First-principles data

compound; space group; functional; Sommerfeld coefficient [mJ/(mol K²)]
orthorhombic Ni5Al3; Cmmm; PBEsol+DMFT; 12.376
tetragonal TiVRu2Si4; P4/mmm; PBEsol+DMFT; 13.408